Simulation summary

bcc rubidium; r2SCAN; conventional cell volume (2 atoms): 189.2 Å³; volume per atom: 94.62 Å³
La3AlS [Pm-3m]; HSE06; unit cell volume: 164.0 Å³; number of formula units Z: 1; volume per atom: 32.79 Å³
ZnHg4SSeTe3 [Cm]; CAM-B3LYP; unit cell volume (20 atoms): 615.4 Å³; volume per atom: 30.77 Å³
ZrSn2GeO8 [I-4]; AM05; cell volume V: 262.0 Å³; number of formula units Z: 2
K7TaAs4 [Pmn2_1]; r2SCAN+rVV10; volume of the unit cell (24 atoms): 757.9 Å³
NbV2 [P63/mmc]; PBEsol; cell volume (12 atoms): 176.6 Å³
Cs2NdYTe4 [P2/m]; r2SCAN; unit cell volume (Z = 1): 327.8 Å³
Ag2Zn2AlGaTe6 [P1]; r2SCAN50; unit cell volume: 355.6 Å³; number of formula units Z: 1
Ag5PdSn2 [Pmm2]; PBE; cell volume V: 150.4 Å³; number of formula units Z: 1; volume per atom: 18.80 Å³
CdInAlO4 [R3m]; PBEsol; cell volume (hexagonal axes): 256.6 Å³; number of atoms in the cell: 21
lithium bifluoride [R-3m]; HSE06; volume of the unit cell (hexagonal axes, Z = 3): 101.2 Å³
Cd3Hg3S5Se [P3m1]; PBEsol; unit cell volume (12 atoms): 308.8 Å³
Mg4Au3In [R-3m]; r2SCAN; unit cell volume (hexagonal axes, Z = 3): 442.6 Å³; volume per atom: 18.44 Å³
IrGe [P6_3mc]; LDA; unit cell volume (Z = 2): 80.11 Å³
Ag3CuAl4 [P4/mmm]; r2SCAN+rVV10; volume of the conventional unit cell: 124.1 Å³; number of formula units Z: 1; volume per atom: 15.51 Å³
Al2SbP [I-42d]; r2SCANh; volume of the unit cell: 390.9 Å³; number of atoms in the cell: 16